zinc chloroborate in R3c by r2SCAN meta-GGA → ε_inf 3.09, ionic contribution to the dielectric constant 4.73, index of refraction (n) 1.76, birefringence magnitude 0.040, below-gap reflectance 0.076, electronic polarisability 21.6 Å³ per formula unit
Ag2Cr2VS6 in C2/m by r2SCAN meta-GGA → saturation magnetic polarisation Js 0.37 T
Cs2HgBr4 in P21/c by r2SCAN+rVV10 → electron band mass 0.65 m_e
CsNpF6 in R-3 by r2SCAN shifted to the HSE06 gap → ordinary-ray index of refraction at a wavelength of 589 nm 1.54, index of refraction for c-polarized light (589 nm) 1.56
Mg2GeO4 in Fd-3m, -3% uniaxial strain along [001] by rigid-ion Morse (force field) → lowest zone-centre optic mode frequency (negative when imaginary) 192.7 1/cm
Sr2CaSbO6 in P21/c by r2SCAN meta-GGA → RMS Fermi velocity vF,rms 0.76 10⁵ m/s, plasma energy along the a direction 0.52 eV, plasma energy along the b direction 0.73 eV, unscreened plasma frequency along c 0.50 eV
cubic zinc gallate (111) with a face-centered cubic gold (111) overlayer, lattice match 2 by r2SCAN+rVV10 with HSE06 band edges (remark: this method failed a lab check: a barrier's change between two metals on one substrate) → electron barrier height 1.98 eV, hole barrier height 2.44 eV
V2MoRu in Fm-3m by r2SCAN meta-GGA → formation energy per atom -0.31 eV per atom
Ni3AlSn in Cmc21 by r2SCAN meta-GGA → computed band-gap energy 0.00 eV
palladium diantimonide in Pa-3 by r2SCAN meta-GGA → Fermi-level DOS including spin-orbit effects 0.29 per eV per atom
Bi2MgO4 in C2/m by r2SCAN meta-GGA → Fröhlich α (electrons) 1.91, Eb (electron polaron) 105 meV, electron polaron mass 0.70 m_e, valence-band Fröhlich constant 3.44, E_bind of the hole polaron 196 meV, polaronic hole mass 3.7 m_e
C4H6O2 in Fdd2, under an applied pressure of 4 GPa by r2SCAN+D3(BJ) → mean atomic volume 7.6 Å^3/atom